DFT results

Zr2GeN4 (Fd-3m) was studied in DFT-r2SCAN, where its unit cell volume equals 699.4 Å³ and its number of formula units Z equals 8.
Pd9 Sb9 Ti7 (P-4n2) was studied in DFT-r2SCAN, where its conventional cell volume equals 1049 Å³ and its number of formula units Z equals 2.
Ba1 O9 Sr2 V3 (P-3m1) was studied in DFT-PBEsol, where its unit cell volume (15 atoms) equals 170.4 Å³.
Within PET-MAD-S 1.6 (machine-learned potential), Pb4 Pt1 (P4/nbm) is found to have a unit-cell volume (Z = 2) of 279.3 Å³ and a volume per atom of 27.93 Å³.
As1 Zr1 (Fm-3m) was studied in PET-MAD-S 1.6 (machine-learned potential), where its unit-cell volume equals 163.3 Å³ and its number of formula units Z equals 4.
Ir2 Ni1 O5 (Cm) was studied in r²SCAN+U, where its volume of the unit cell (160 atoms) equals 1651 Å³.
Within DFT-r2SCAN, As2 Eu1 Ni2 (P4/nmm) is found to have a cell volume (Z = 2) of 165.7 Å³.
Within optB86b-vdW, YbIn3 (Pm-3m) is found to have a unit-cell volume of 97.40 Å³, a number of formula units Z of 1 and a volume per atom of 24.35 Å³.
Al3P2As (C222) was studied in GFN1-xTB (tight binding), where its cell volume V (Z = 4) equals 514.5 Å³.
Within DFT-r2SCAN, Au2 Pt1 Th6 (P-62m) is found to have a cell volume of 247.2 Å³ and a number of atoms in the cell of 9.
Within PBE+D3(BJ), ordered MoSe1.5Te0.5 (P3m1) is found to have a volume of the conventional unit cell of 124.6 Å³ and a number of atoms in the cell of 6.
Within DFT-r2SCAN, Ga1 La1 N2 (P3121) is found to have a unit cell volume (Z = 3) of 182.6 Å³.